DFT results

amorphous Al65La25Sr10 oxide by r²SCAN+rVV10 (remark: a learned potential made the glass) -> density 4.19 g/cm³
Au2SnBi (Pmmn), 119Sn Mössbauer spectrum by r²SCAN+rVV10 -> isomer shift against CaSnO3 or SnO2 (Sn) 2.28 mm/s, quadrupole splitting (Sn) -0.23 mm/s, field gradient Vzz (Sn) 2.81 ×10²¹ V/m², field gradient's asymmetry (Sn) 0.22
MnK₄Cl₆ (Im3̄m, No. 229) by r²SCAN+U+rVV10 -> formation energy -2.03 eV per atom
Ga₂Pt₉Pd (P4/mmm, No. 123) by r2SCAN -> resistivity times mean free path along worst axis 12.6 ×10⁻¹⁶ Ω m²
Ge2AsTe6 (C2/c) by r²SCAN+rVV10 -> resistivity times mean free path along worst axis 43.9 ×10⁻¹⁶ Ω m²
SnF₄ (I4/mmm, No. 139), electron transport by HSE06 with spin–orbit coupling -> highest power factor over relaxation time (300 K) 3.2 ×10¹⁰ W/(m K² s), highest power factor over relaxation time (600 K) 8.8 ×10¹⁰ W/(m K² s), highest power factor over relaxation time (900 K) 16 ×10¹⁰ W/(m K² s)
Pd₁₂TaY₃ (P4/mmm, No. 123) by r2SCAN -> states at the Fermi level 0.18 per eV per atom
Cu₃Ni₃Ti₂ (101̄0) surface (R32, No. 155), 9.8 Å film by PBEsol -> work function 4.36 eV
Ti₄PSe₅ (C2/m, No. 12) by r2SCAN -> states at the Fermi level 0.46 per eV per atom
ordered W₀.₅Mo₀.₅Ru (Cmmm, No. 65) by HSE12 -> density of states within about 0.2 eV of the Fermi level 0.780 states/eV per atom, mean Fermi velocity 5.988 10⁵ m/s
W₂CrTeO₁₂ (P1, No. 1) by r2SCAN -> energy above hull 55 meV/atom, cohesive energy 5.24 eV/atom, density 6.34 g/cm³, formation energy with spin-orbit coupling -1.742 eV/atom
Zr3PdAu2Al3 (P-62m) by r2SCAN -> reflectance (450 nm) 56 %, reflectance (550 nm) 50 %, reflectance (633 nm) 52 %, reflectance (650 nm) 52 %